Calculated properties

compound, symmetry, system, functional, low-frequency dielectric constant used as input to AMSET, effective polar optical phonon energy ħω_po [meV]
LiGaTeS, I2₁2₁2₁, -, phonons at Γ and the response to a field (r2SCAN), 8.8, 38
Ga2SiTe, I-42d, "temperature: 300, bands: hse06, carriers: electrons, doping: 19", phonons at Γ and the response to a field (r2SCAN+rVV10), 14.5, 24
wurtzite-derived Mg₂PN₃, -, -, phonons at Γ and the response to a field (r2SCAN+rVV10), 9.2, 91
CdSiSb2, I-42d, -, phonons at Γ and the response to a field (r2SCAN+rVV10), 16.0, 18
chalcopyrite LiGaTe₂, -, -, phonons at Γ and the response to a field (r2SCAN+rVV10), 9.0, 27
ordered Cd₀.₅Zn₀.₅Te₀.₂₅S₀.₇₅, C2, -, phonons at Γ and the response to a field (r2SCAN+rVV10), 9.6, 34
SnS, Pnma, "temperature: 300, carriers: holes, doping: 19", phonons at Γ and the response to a field (r2SCAN+rVV10), 27.6, 32
NaAlSb₄, Pnma, "temperature: 600, bands: hse06, carriers: electrons, doping: 19", phonons at Γ and the response to a field (r2SCAN+rVV10), 17.7, 14
GaS₂, P1̄, -, phonons at Γ and the response to a field (r2SCAN+rVV10), 8.6, 27